Simulation summary

Q: What does DFT (r2SCAN) give for TiP2 in #62?
A: The nearest neighbours (P–P) is 2.34 Å and the nearest neighbours (Ti–P) is 2.53 Å.

Task: estimate the DFT (r2SCAN) result for Np3NiTl2O12 in #12.
Answer: nearest neighbours (Np–O) 1.86 Å, nearest neighbours (Ni–O) 2.00 Å and nearest neighbours (Tl–O) 2.85 Å

Task: estimate the DFT (r2SCAN) result for La2ScIn3 in P4/mmm.
Answer: nearest neighbours (Sc–In) 3.10 Å and nearest neighbours (La–In) 3.41 Å

Q: What does r²SCAN+U give for VPuO3 in #2?
A: The nearest neighbours (V–O) is 1.96 Å and the nearest neighbours (Pu–O) is 2.33 Å.

Task: estimate the DFT (r2SCAN) result for Sn2PdIrLa in #129.
Answer: nearest neighbours (Pd–Sn) 2.61 Å, nearest neighbours (Ir–Sn) 2.65 Å and nearest neighbours (La–Sn) 3.39 Å

Task: estimate the DFT (r2SCAN) result for In12MgSr2 in #125.
Answer: nearest neighbours (In–In) 2.81 Å, nearest neighbours (Mg–In) 2.92 Å and nearest neighbours (Sr–In) 3.59 Å

Task: estimate the DFT (r2SCAN) result for IrRhCoTa in #47.
Answer: nearest neighbours (Co–Ir) 2.68 Å and nearest neighbours (Ta–Rh) 2.68 Å

Q: What does DFT (r2SCAN) give for SnPd2U in #62?
A: The nearest neighbours (Pd–Sn) is 2.72 Å and the nearest neighbours (U–Pd) is 2.84 Å.

Task: estimate the DFT (r2SCAN) result for ZrYSi2 in #26.
Answer: nearest neighbours (Si–Si) 2.45 Å, nearest neighbours (Zr–Si) 2.82 Å and nearest neighbours (Y–Si) 2.85 Å

Q: What does DFT (r2SCAN) give for In2YNa3O6 in #12?
A: The nearest neighbours (In–O) is 2.21 Å, the nearest neighbours (Y–O) is 2.28 Å and the nearest neighbours (Na–O) is 2.39 Å.

Task: estimate the DFT (r2SCAN) result for Mg6AgIn2 in P-62m.
Answer: nearest neighbours (Mg–Ag) 2.79 Å and nearest neighbours (Mg–In) 2.99 Å

Task: estimate the DFT (r2SCAN) result for AgInCr4Se8 in F-43m.
Answer: nearest neighbours (Cr–Se) 2.51 Å, nearest neighbours (Ag–Se) 2.59 Å and nearest neighbours (In–Se) 2.60 Å

Q: What does r²SCAN+rVV10 give for SnPa2S6 in #15?
A: The nearest neighbours (Pa–S) is 2.58 Å and the nearest neighbours (Sn–S) is 2.82 Å.

Task: estimate the r²SCAN+rVV10 result for C18H12N6NiS4 in #2.
Answer: nearest neighbours (N–H) 1.02 Å, nearest neighbours (C–H) 1.08 Å, nearest neighbours (C–N) 1.16 Å, nearest neighbours (C–C) 1.38 Å, nearest neighbours (C–S) 1.73 Å and nearest neighbours (Ni–S) 2.15 Å

Task: estimate the DFT (r2SCAN) result for SnZr4 in #74.
Answer: nearest neighbours (Zr–Zr) 2.91 Å and nearest neighbours (Zr–Sn) 3.05 Å

Q: What does r²SCAN+rVV10 give for Ag2RuBr6 in R-3?
A: The nearest neighbours (Ru–Br) is 2.49 Å and the nearest neighbours (Ag–Br) is 2.79 Å.

Q: What does DFT (r2SCAN) give for CuIr3Rh12 in #123?
A: The nearest neighbours (Rh–Ir) is 2.66 Å, the nearest neighbours (Rh–Cu) is 2.68 Å and the nearest neighbours (Rh–Rh) is 2.68 Å.

Q: What does DFT (r2SCAN) give for HfZr3 in P63/mmc?
A: The nearest neighbours (Hf–Zr) is 3.17 Å.

Q: What does DFT (r2SCAN) give for PtCaTeO6 in #149?
A: The nearest neighbours (Te–O) is 1.94 Å, the nearest neighbours (Pt–O) is 2.01 Å and the nearest neighbours (Ca–O) is 2.37 Å.

Task: estimate the r²SCAN+U result for UAgTl2Br8 in #10.
Answer: nearest neighbours (Ag–Br) 2.51 Å, nearest neighbours (U–Br) 2.70 Å and nearest neighbours (Tl–Br) 3.13 Å

Task: estimate the DFT (r2SCAN) result for Na4Pu3VS8 in R-3m.
Answer: nearest neighbours (V–S) 2.62 Å, nearest neighbours (Pu–S) 2.76 Å and nearest neighbours (Na–S) 2.87 Å

Q: What does DFT (r2SCAN) give for AlCoMn2 in #99?
A: The nearest neighbours (Co–Al) is 2.48 Å, the nearest neighbours (Mn–Co) is 2.51 Å and the nearest neighbours (Mn–Mn) is 2.57 Å.

Task: estimate the DFT (r2SCAN) result for Sc2Pt9Ge in P4/mmm.
Answer: nearest neighbours (Pt–Ge) 2.78 Å, nearest neighbours (Pt–Pt) 2.78 Å and nearest neighbours (Sc–Pt) 2.80 Å

Task: estimate the DFT (r2SCAN) result for IrNi2Ta2 in #127.
Answer: nearest neighbours (Ni–Ni) 2.35 Å, nearest neighbours (Ta–Ni) 2.45 Å and nearest neighbours (Ni–Ir) 2.66 Å

Task: estimate the DFT (r2SCAN) result for HgIr2Lu3 in #123.
Answer: nearest neighbours (Lu–Ir) 2.87 Å and nearest neighbours (Lu–Hg) 3.15 Å

Q: What does DFT (r2SCAN) give for Ti5Mo4Pd in P4/mmm?
A: The nearest neighbours (Ti–Mo) is 2.68 Å and the nearest neighbours (Ti–Pd) is 2.77 Å.

Task: estimate the r²SCAN+rVV10 result for PbAgNa2Cl8 in #2.
Answer: nearest neighbours (Ag–Cl) 2.42 Å, nearest neighbours (Pb–Cl) 2.50 Å and nearest neighbours (Na–Cl) 2.68 Å

Q: What does r²SCAN+rVV10 give for C17H16N4 in Pc?
A: The nearest neighbours (C–H) is 1.08 Å, the nearest neighbours (C–N) is 1.16 Å and the nearest neighbours (C–C) is 1.37 Å.

Task: estimate the DFT (r2SCAN) result for Ca2SrH6 in #71.
Answer: nearest neighbours (Ca–H) 2.36 Å and nearest neighbours (Sr–H) 2.46 Å

Q: What does DFT (r2SCAN) give for CaNbO4 in P-1?
A: The nearest neighbours (O–O) is 1.43 Å, the nearest neighbours (Nb–O) is 1.81 Å and the nearest neighbours (Ca–O) is 2.32 Å.

Q: What does DFT (r2SCAN) give for AuY4Se3 in #65?
A: The nearest neighbours (Y–Au) is 2.86 Å and the nearest neighbours (Y–Se) is 2.91 Å.

Q: What does DFT (r2SCAN) give for YLa14Ba in #38?
A: The nearest neighbours (La–La) is 3.71 Å, the nearest neighbours (La–Y) is 3.74 Å and the nearest neighbours (Ba–La) is 3.80 Å.